Sr₃OSe₂ [P3̄m1] was studied in DFT (PBEsol), where its lowest optical-branch frequency at the BZ center (negative for an imaginary mode) equals 72.39 cm⁻¹.
Within r²SCAN+D3(BJ), CaSrI₄ [P2/m] ((100) plane strained biaxially by +1%) is found to have a lowest optical-branch frequency at the BZ center (negative for an imaginary mode) of 36.46 cm⁻¹.
Al₅P₄As [I4̄] was studied in PET-OMat-S (machine-learned potential), where its lowest optical-branch frequency at the BZ center (negative for an imaginary mode) equals 136.9 cm⁻¹, its average κL at 300 K equals 39.25 W m⁻¹ K⁻¹, its phonon thermal conductivity perpendicular to the c-axis at 300 K equals 39.60 W m⁻¹ K⁻¹, its c-axis lattice thermal conductivity at 300 K equals 38.55 W m⁻¹ K⁻¹ and its average lattice thermal conductivity of the isotopically pure crystal at 300 K equals 39.25 W m⁻¹ K⁻¹.
Within DFT (PBEsol), CuMgBa₆ [I4/mmm] is found to have a lowest optical-branch frequency at the BZ center (negative for an imaginary mode) of 33.15 cm⁻¹.
Within DFT (PBEsol), Cu2Ga2Se3Te [C2] (+2.4% shear strain between [100] and [010]) is found to have a lowest optical-branch frequency at the BZ center (negative for an imaginary mode) of 59.88 cm⁻¹.
Rh₃BaB₂ [P6/mmm] ((0001) plane strained biaxially by +1%) was studied in SevenNet-0 (machine-learned potential), where its lowest optical-branch frequency at the BZ center (negative for an imaginary mode) equals 62.30 cm⁻¹.
Within r2SCAN meta-GGA, Rb₄TeSe [P4/mmm] is found to have a lowest optical-branch frequency at the BZ center (negative for an imaginary mode) of 48.73 cm⁻¹.
Al₃Ni [C2/m] (+2% strain along [100], no Poisson relaxation) was studied in MEAM (force field), where its lowest optical-branch frequency at the BZ center (negative for an imaginary mode) equals 146.5 cm⁻¹.
BiCu₂LaO₂S₂ [P4mm] was studied in DFT-LDA, where its lowest optical-branch frequency at the BZ center (negative for an imaginary mode) equals 57.89 cm⁻¹.
Within DFT (PBEsol), Ag₂Cs₂SeTe [P4mm] (lattice parameters set to Cs₂Na₂SeTe values) is found to have a lowest optical-branch frequency at the BZ center (negative for an imaginary mode) of 13.61 cm⁻¹.
Within SevenNet-0 (machine-learned potential), Mg2Nb2O7 [C2/m] is found to have a lowest optical-branch frequency at the BZ center (negative for an imaginary mode) of -26.75 cm⁻¹.
Zn₄Pt₃Rh [P4/mmm] was studied in r2SCAN meta-GGA, where its lowest optical-branch frequency at the BZ center (negative for an imaginary mode) equals 71.37 cm⁻¹.
Sn₂Au₂Ni [P6̄m2] was studied in r2SCAN meta-GGA, where its lowest optical-branch frequency at the BZ center (negative for an imaginary mode) equals 24.80 cm⁻¹.
TaB₂F₈ [C2/m] (lattice parameters set to VB₂F₈ values) was studied in r²SCAN+D3(BJ), where its lowest optical-branch frequency at the BZ center (negative for an imaginary mode) equals 75.50 cm⁻¹.
Within PET-OMAD-S+D3(BJ) (machine-learned potential), SO₂ [Aea2] (1 GPa) is found to have a lowest optical-branch frequency at the BZ center (negative for an imaginary mode) of 65.24 cm⁻¹.
YTeF [R-3m] was studied in HSE06 hybrid DFT, where its lowest optical-branch frequency at the BZ center (negative for an imaginary mode) equals 28.16 cm⁻¹.
Within rVV10, PtTiHfS₆ [P3m1] is found to have a lowest optical-branch frequency at the BZ center (negative for an imaginary mode) of 21.67 cm⁻¹.
Within DFT (PBEsol), Ti₂Nb₂CN₃ [P2/m] is found to have a lowest optical-branch frequency at the BZ center (negative for an imaginary mode) of 196.9 cm⁻¹, an electron-phonon coupling parameter of 0.544 and an electron mean free path λ (300 K) of 4.279 nm.
Within DFT (PBEsol), LiNaK₂TeSe [I2₁2₁2₁] is found to have a lowest optical-branch frequency at the BZ center (negative for an imaginary mode) of 53.77 cm⁻¹.
TaSeS [P2/m] was studied in rVV10, where its lowest optical-branch frequency at the BZ center (negative for an imaginary mode) equals 17.38 cm⁻¹.
TiCu2Ni2 [I4/mmm] (on the lattice of TiCu2Al2) was studied in r2SCAN meta-GGA, where its lowest optical-branch frequency at the BZ center (negative for an imaginary mode) equals 116.7 cm⁻¹.
ZnSe [P3m1] was studied in r2SCAN meta-GGA, where its lowest optical-branch frequency at the BZ center (negative for an imaginary mode) equals 26.08 cm⁻¹, its mean high-frequency relative permittivity equals 6.351 and its static refractive index n(0) averaged over directions equals 2.520. Experimentally, ZnSe (F-43m) has an electronic permittivity of 6.1 (300 K) and a refractive index of 2.66 (at 588 nm).
Pd₂La₂Si [Immm] was studied in PET-OMAD-S (machine-learned potential), where its lowest optical-branch frequency at the BZ center (negative for an imaginary mode) equals 71.50 cm⁻¹.
Na2SrSnBr6 [R3] was studied in DFT (PBEsol), where its lowest optical-branch frequency at the BZ center (negative for an imaginary mode) equals 41.58 cm⁻¹, its mean high-frequency relative permittivity equals 3.640, its static refractive index n(0) averaged over directions equals 1.908 and its birefringence Δn (ne − no) equals -0.005.
Within DFT (PBEsol), Al₅P₄Sb [R3m] ((0001) plane strained biaxially by +1%) is found to have a lowest optical-branch frequency at the BZ center (negative for an imaginary mode) of 48.05 cm⁻¹, an average κL at 300 K of 25.95 W m⁻¹ K⁻¹, a phonon thermal conductivity perpendicular to the c-axis at 300 K of 34.45 W m⁻¹ K⁻¹ and an average lattice thermal conductivity of the isotopically pure crystal at 300 K of 26.09 W m⁻¹ K⁻¹.
Zr₂YN₃ [P3̄m1] was studied in PET-OMat-S (machine-learned potential), where its lowest optical-branch frequency at the BZ center (negative for an imaginary mode) equals 136.7 cm⁻¹.
NbHfN₂ [P6₃/mmc] was studied in DFT (PBEsol), where its lowest optical-branch frequency at the BZ center (negative for an imaginary mode) equals 86.58 cm⁻¹, its phonon-induced electrical resistivity parallel to the basal plane at 300 K equals 60.36 μΩ-cm, its phonon-induced electrical resistivity in the c direction at 300 K equals 31.94 μΩ-cm, its electron-phonon coupling parameter equals 1.299 and its electron mean free path λ (300 K) equals 2.177 nm.
Within r²SCAN+D4, KCl2 [I4/mmm] is found to have a lowest optical-branch frequency at the BZ center (negative for an imaginary mode) of 36.73 cm⁻¹, a mean high-frequency relative permittivity of 2.950, a static refractive index n(0) averaged over directions of 1.718 and a birefringence Δn (ne − no) of 0.691.
ZnN₆ [P2₁/c] (-0.75% strain applied along the [010] axis) was studied in r²SCAN+D3(BJ), where its lowest optical-branch frequency at the BZ center (negative for an imaginary mode) equals 34.12 cm⁻¹.
Within r2SCAN meta-GGA, Al₂InN₃ [Imm2] ((001) plane strained biaxially by +3.6%) is found to have a lowest optical-branch frequency at the BZ center (negative for an imaginary mode) of 182.0 cm⁻¹, an average κL at 300 K of 67.43 W m⁻¹ K⁻¹ and an average lattice thermal conductivity of the isotopically pure crystal at 300 K of 67.71 W m⁻¹ K⁻¹.
Within r2SCAN meta-GGA, Nb₂Mg₃O₈ [R3̄m] is found to have a lowest optical-branch frequency at the BZ center (negative for an imaginary mode) of 139.9 cm⁻¹, a mean high-frequency relative permittivity of 3.371, a static refractive index n(0) averaged over directions of 1.836 and a birefringence Δn (ne − no) of 0.033.
WNb₃ [Pm3̄n] (sheared by +1.12% between the [001] and [110] axes) was studied in r2SCAN meta-GGA, where its lowest optical-branch frequency at the BZ center (negative for an imaginary mode) equals 95.84 cm⁻¹.